DFT results

r2SCAN predicts that Ca5 Mg1 O18 Ti6 (space group P3, no. 143) has a unit cell volume (Z = 1) of 336.3 Å³ and a volume per atom of 11.21 Å³.

r²SCAN+U predicts that Al1 Co2 Li1 O4 (space group P-42m, no. 111) has a cell volume V of 87.36 Å³ and a number of formula units Z of 1.

r2SCAN predicts that Cd1 N2 Si1 (space group R-3m, no. 166) has a conventional cell volume (hexagonal axes, Z = 3) of 185.5 Å³ and a volume per atom of 15.46 Å³.

PBEsol predicts that Mo1 O9 W2 (space group P-3m1, no. 164) has a cell volume V of 164.1 Å³, a number of formula units Z of 1 and a volume per atom of 13.67 Å³.

PBEsol gives Ga1 Y2 Zn6 (space group P-3m1, no. 164) a volume of the conventional unit cell of 155.6 Å³ and a number of formula units Z of 1.

PBE gives Cd1 S1 Se1 Zn1 (space group P3m1, no. 156) a unit-cell volume of 99.19 Å³ and a number of atoms in the cell of 4.

rVV10 predicts that L12 La3In (space group Pm-3m) has a cell volume V (Z = 1) of 133.8 Å³ and a volume per atom of 33.44 Å³.

MACE-MPA-0 (machine-learned potential) gives Ca1 O8 P2 Ti1 (space group C2/m, no. 12) a conventional cell volume (Z = 2) of 306.7 Å³.

WC gives Au2 Nb1 (space group I4/mmm, no. 139) a conventional cell volume of 103.1 Å³, a number of atoms in the cell of 6 and a volume per atom of 17.18 Å³.

r2SCAN predicts that Fe2 In1 Re1 (space group Cmcm, no. 63) has a conventional cell volume of 1033 Å³ and a number of atoms in the cell of 64.

r²SCAN+rVV10 gives ScNiGa5 (space group P4/mmm) a unit cell volume (7 atoms) of 110.5 Å³.

r2SCAN gives C2 Ni1 Sr1 (space group P4_1, no. 76) a cell volume V (16 atoms) of 221.3 Å³.

r2SCAN gives Nb2Mo2C3 (space group C2/m) a volume of the conventional unit cell of 169.7 Å³ and a number of atoms in the cell of 14.

PET-MAD-S 1.6+D3(BJ) (machine-learned potential) gives Cl4 Hf1 (space group P2/c, no. 13) a unit-cell volume of 272.2 Å³ and a number of atoms in the cell of 10.

SOGGA predicts that B1 Ru6 Sc1 Ti1 (space group F-43m, no. 216) has a volume of the unit cell (Z = 4) of 484.1 Å³.

r2SCAN gives F4 Ga2 O1 (space group P-3c1, no. 165) a unit-cell volume (Z = 6) of 470.4 Å³.